Calculated properties

## hexagonal La3CuSiSe7 (space group P63)
r²SCAN+D3(BJ) results
unit cell volume (Z = 2): 604.4 Å³

## cubic Pb3NBi (space group Pm-3m)
PBE results
unit cell volume (Z = 1): 133.8 Å³

## trigonal hafnium niobium carbide (Hf5NbC4) (space group P-3m1)
PBEsol results
unit cell volume (Z = 1): 145.3 Å³

## monoclinic iron palladium boride (Fe4Pd5B) (space group Cm)
r2SCAN results
unit cell volume (20 atoms): 266.4 Å³

## LaB2C2 (space group I4/mcm)
LAK results
unit cell volume (Z = 4): 237.2 Å³

## Ag2NiAlF7 (space group Imma)
PBE+U results
unit cell volume: 575.5 Å³
number of atoms in the cell: 44

## cubic Hf4Ta4MnRu7 intermetallic (space group P-43m)
SevenNet-l3i5 (machine-learned potential) results
unit cell volume: 262.7 Å³
number of atoms in the cell: 16

## rock-salt tantalum carbide (space group Fm-3m)
r²SCAN+D4 results
unit cell volume: 88.48 Å³
number of formula units Z: 4